DFT results

Crystal & Symmetry & Case & Method & Formation energy [eV/atom] & observed \\
\hline
Pb$_6$Se$_5$S & P-62m & - & DFT (PBEsol) & -0.5 & - \\
Pt$_3$Pd$_2$Cu & P-3m1 & - & r2SCAN meta-GGA & -0.1 & - \\
BaSrCeFeO$_6$ & F-43m & - & r2SCAN+U & -2.8 & - \\
LaYAl2 & Amm2 & - & DFT-LDA & -0.4 & - \\
Sn$_3$TeSe$_8$ & R-3m & - & HSE06+D3(BJ) & -0.3 & - \\
Ba2Pt3AuGa4 & P-4m2 & - & r2SCAN meta-GGA & -0.8 & - \\
RbThTe$_2$Cl & P2$_1$/m & - & r2SCAN+rVV10 & -1.7 & - \\
RaEuCuFeO$_5$ & P4mm & - & r2SCAN+U & -2.3 & - \\
Sr$_2$LaAgF$_8$ & I4/mmm & - & HSE06 hybrid DFT & -3.7 & - \\
Lu$_2$Zn$_2$O$_5$ & Pnma & - & r2SCAN meta-GGA & -2.8 & - \\
Pb$_4$ZrTi$_3$O$_{12}$ & I4mm & - & r2SCANh & -2.6 & - \\
ZnN$_2$H$_4$Te & P1 & spin-unpolarized & r2SCAN+D4 & -0.2 & - \\
Cd$_2$Cl$_3$Br & Pmm2 & - & PET-OMat-S+D3(BJ) (machine-learned potential) & -1.2 & - \\
ilmenite LiNbO$_3$ & - & - & r2SCAN meta-GGA & -2.8 & LiNbO3 (hexagonal, R3c): formation enthalpy = -1365.2 kJ/mol (298 K) \\
ZnSnVF6 & P-31c & - & r2SCAN+U & -2.6 & - \\
Ca$_2$Mn$_2$Ge$_2$C & C2/m & - & DFT (PBEsol) & -0.4 & - \\